DFT results

Task: estimate the DFT (PBE) result for cubic CsIF6 in No. 225.
Answer: cell volume (32 atoms) 1035 Å³

Task: estimate the r²SCAN+rVV10 result for hexagonal NbKS2 in No. 187.
Answer: cell volume 79.20 Å³, number of atoms in the cell 4 and volume per atom 19.80 Å³

Task: estimate the r²SCAN+rVV10 result for triclinic Po4O16SeTe3 in No. 1.
Answer: cell volume 357.8 Å³, number of formula units Z 1 and volume per atom 14.91 Å³

Q: What does r2SCAN meta-GGA give for rhombohedral CsGeCl3 in R3m?
A: The cell volume (hexagonal axes) is 489.5 Å³ and the number of formula units Z is 3.